Calculated properties

Compound  Space group  Method  γ [mJ/(mol K²)]
infinite-layer SrCuO2  P4/mmm  PBEsol+DMFT  2.708